{"compound": "monoclinic PbCsAsO4", "space_group": "P2_1/m", "system": "Mo substituting for As (MoAs)", "method": "HSE06", "remark": "further charges may be stable", "transition level above valence band (+1/0) [eV]": 3.60, "transition level below conduction band (+1/0) [eV]": 1.13, "transition level above valence band (0/-1) [eV]": 3.96, "transition level below conduction band (0/-1) [eV]": 0.77, "transition level above valence band (-1/-2) [eV]": 4.39, "transition level below conduction band (-1/-2) [eV]": 0.34}
{"compound": "LiN3", "space_group": "C2/m", "method": "PBEsol", "calculated widest gap near the Fermi level [eV]": 3.682, "calculated gap between filled and empty levels [eV]": 3.682}
{"compound": "monoclinic NbHfO4", "space_group": "P2_1/c", "method": "r2SCAN", "shear modulus [GPa]": 87.0, "Young's modulus [GPa]": 232, "Poisson ratio": 0.33, "density [g/cm³]": 7.55, "hydrostatic bulk modulus [GPa]": 234, "universal anisotropy index": 1.9}
{"compound": "rhombohedral Pb2PoS", "space_group": "R-3m", "method": "r2SCAN+rVV10", "distance to the next valence band [eV]": 0.39}
{"compound": "AmZn5", "space_group": "P6/mmm", "method": "r2SCAN", "states at the Fermi level per eV per atom of its element (Am 6d)": 0.64, "states at the Fermi level per eV per atom of its element (Am 5f)": 0.71, "states at the Fermi level per eV per atom of its element (Zn 3d)": 0.007}
{"compound": "Cd2Mn2O7", "space_group": "P-1", "method": "r2SCAN+U", "largest spin moment within a sphere [μB]": 1.67}
{"compound": "triclinic V4MgO10", "space_group": "P-1", "method": "r2SCAN+U", "volume [Å³/atom]": 13.9}
{"compound": "rhombohedral CuTePSe", "space_group": "R3m", "method": "r2SCAN+D3(BJ)", "calculated band gap [eV]": 0.17}
{"compound": "orthorhombic NbCa2O3N", "space_group": "Cmc2_1", "system": "at 600 K", "method": "r2SCAN", "lattice thermal conductivity [W/(m K)]": 4.1, "isotopically pure lattice thermal conductivity [W/(m K)]": 4.1, "lattice thermal conductivity in 100 nm grains [W/(m K)]": 3.2, "lattice thermal diffusivity [mm²/s]": 1.5, "isochoric heat capacity [MJ/(m³ K)]": 2.73, "heat capacity weighted anharmonic linewidth percent of frequency": 4.0}
{"compound": "monoclinic Pd2Mn", "space_group": "C2/m", "method": "BLYP", "remark": "not the ground state", "magnetic moment [μB/atom]": 1.51}
{"compound": "orthorhombic nickel monophosphide", "space_group": "Pbca", "method": "r2SCAN", "absorption of a small sphere in water (400 to 700 nm) [μm²/μm³]": 13, "absorption of a small sphere in water (700 to 1350 nm) [μm²/μm³]": 4.9}
{"compound": "BeS (111)B/V2O5 (001) junction", "method": "r2SCAN+rVV10", "work of separation [J/m²]": 0.59, "shortest distance across [Å]": 1.55, "interface dipole [eV]": -0.76}
{"compound": "defect wurtzite C2HN3", "system": "at 300 K", "method": "r2SCAN", "cubic forces at classical thermal displacements percent of harmonic": 8, "tunnelling percent of conductivity": 0.00}
{"compound": "orthorhombic PtNiCoHf", "space_group": "Pmmm", "method": "r2SCAN", "colour CIELAB (L*)": 82, "colour CIELAB (a*)": -2, "colour CIELAB (b*)": 1, "colour CIELAB (C*)": 2}
{"compound": "ThNBr", "space_group": "P4/nmm", "system": "interstitial Th", "method": "r2SCAN+rVV10 with HSE06 band edges", "transition level above valence band (+4/+3) [eV]": 1.29, "transition level below conduction band (+4/+3) [eV]": 2.34, "transition level above valence band (+3/+1) [eV]": 2.27, "transition level below conduction band (+3/+1) [eV]": 1.35, "transition level above valence band (+1/0) [eV]": 2.64, "transition level below conduction band (+1/0) [eV]": 0.99}
{"compound": "orthorhombic Pt2MgBaO6", "space_group": "Pnma", "method": "r2SCAN", "calculated band gap [eV]": 1.23}
{"compound": "C15 Co2Zr", "system": "(110) surface, Co-terminated, with ZrCo beneath", "method": "r2SCAN", "work function [eV]": 4.29}
{"compound": "orthorhombic TaZr3Si2", "space_group": "Fmm2", "method": "PET-MAD-S 1.6 (machine-learned potential)", "formation energy [eV/atom]": -0.77}
{"compound": "tetragonal SnIn3Zn4Ba2", "space_group": "P-4m2", "method": "r2SCAN", "nearest neighbours (Zn–In) [Å]": 2.73, "nearest neighbours (Zn–Sn) [Å]": 2.84, "nearest neighbours (Ba–Zn) [Å]": 3.60}
{"compound": "orthorhombic AuPd3Ca3", "space_group": "Cmcm", "method": "r2SCAN", "interband ε2 (0.5 eV)": 52, "interband ε2 (0.75 eV)": 33, "interband ε2 (1 eV)": 37, "interband ε2 (1.25 eV)": 20, "interband ε2 (1.5 eV)": 16, "interband ε2 (2 eV)": 12}
{"compound": "hexagonal rubidium cobalt trichloride", "space_group": "P6_3/mmc", "method": "r2SCAN+U+rVV10", "calculated band gap [eV]": 2.94}
{"compound": "monoclinic U2PaCs3Se6", "space_group": "C2/m", "method": "r2SCAN+rVV10", "electrons per atom (filled shells, Cs 5p)": 6.0, "band centre from the Fermi level (filled shells, Cs 5p) [eV]": -10.45, "electrons per atom (filled shells, Pa 6d)": 2.4, "electrons per atom (filled shells, Pa 5f)": 1.8, "band centre from the Fermi level (filled shells, Pa 5f) [eV]": -1.18, "electrons per atom (filled shells, U 6d)": 2.1}
{"compound": "cubic Zn2Ti", "space_group": "Fd-3m", "method": "r2SCAN", "magnetic moment [μB/atom]": 0.45}
{"compound": "orthorhombic NpCs3S4", "space_group": "Cmmm", "method": "r2SCAN+rVV10 shifted to the HSE06 gap", "calculated onset above band gap [eV]": 0.26, "onset of direct absorption at 10 per μm [eV]": 1.90, "efficiency of an ideal solar cell 0.5 μm thick by direct absorption [%]": 24.3}